{"compound": "Cd₃SbBr₂Cl", "space_group": "Pm", "method": "HSE06", "HSE06 density-of-states hole mass m_dh [m0]": 0.78, "electron density-of-states effective mass (HSE06) [m0]": 0.22, "HSE06 hole complexity factor": 3.2, "hole mass m_h along the lowest-mass direction with the HSE06 hybrid functional [m0]": 0.13, "HSE06 hole effective mass along the heaviest direction [m0]": 2.61, "HSE06 minimum direct VB1–VB2 splitting near the VBM [eV]": 0.67}
{"compound": "aluminum monotelluride", "space_group": "C2/m", "system": "freestanding sheet, 1 layer", "method": "rev-vdW-DF2", "cleavage energy E_cl [J/m2]": 0.25}
{"compound": "Mg₃Zn₁₂SnSe₁₆", "space_group": "I4̄m2", "method": "r²SCANh", "computed VBM–CBM gap [eV]": 0.90}
{"compound": "Heusler TiCo₂Al", "space_group": "Fm3̄m", "system": "+2% uniaxial strain along [110], other dimensions held", "method": "r²SCAN", "average nearest-neighbour interatomic distance [Å]": 2.511, "min. Co–1NN distance [Å]": 2.511, "distance from Co to its farthest first-shell neighbor [Å]": 2.545}
{"compound": "Ca₂SnTe₃", "space_group": "Immm", "method": "r²SCAN", "formation energy from the elements [eV atom⁻¹]": -1.34}
{"compound": "Mn₂Ru", "space_group": "Fd3̄m", "method": "r²SCAN", "slope of ln(magnetic moment) vs. ln(volume)": 1.57, "bulk modulus −V(∂P/∂V) [GPa]": 117}
{"compound": "Yb₄As₂O", "space_group": "I4/mmm", "system": "p-type transport", "method": "r²SCAN+SOC", "remark": "The undoped crystal's own electrons and holes change the coefficient by 10 μV/K or more up to 10²¹ per cm³ at 300 K, up to 10²¹ at 600 K and up to 10²¹ at 900 K, and the second set's often at heavier doping and lower temperature too. Those values, of which some even have their sign reversed, hang on the overlap, and on giving electrons and holes the same relaxation time. r2SCAN can close a real gap; The holes are so heavy that they may hop rather than move in bands, which the calculation assumes", "thermopower at 300 K for a doping level of 1e+18 cm⁻³ [μV K⁻¹]": -104, "thermopower at 300 K for a doping level of 1e+19 cm⁻³ [μV K⁻¹]": -104, "thermopower at 300 K for a doping level of 1e+20 cm⁻³ [μV K⁻¹]": -104, "thermopower at 300 K for a doping level of 1e+21 cm⁻³ [μV K⁻¹]": -90}
{"compound": "TiSn₂O₄", "space_group": "P4₂/mbc", "system": "(100) surface plane", "method": "r²SCAN+rVV10", "surface energy per unit area [J/m2]": 0.48}